With r2SCAN+U, we obtain for BaCo$_{2}$(AsO$_{4}$)$_{2}$ (R$\bar{3}$) (temperature: 300 K) a v$_{median}$ of heat carriers along the axis of largest κ of 2.0 km/s and a median heat-carrier lifetime in the most thermally conductive direction of 5.6 ps.
With r2SCAN + SOC, we obtain for electron carriers in Na$_{2}$O$_{2}$ (P$\bar{6}$2m) a Seebeck coefficient at 300 K and a carrier concentration of 1e+18 cm⁻³ of -473 μV K⁻¹, a Seebeck coefficient at 300 K and a carrier concentration of 1e+19 cm⁻³ of -278 μV K⁻¹, a Seebeck coefficient at 300 K and a carrier concentration of 1e+20 cm⁻³ of -110 μV K⁻¹ and a Seebeck coefficient at 300 K and a carrier concentration of 1e+21 cm⁻³ of -32 μV K⁻¹.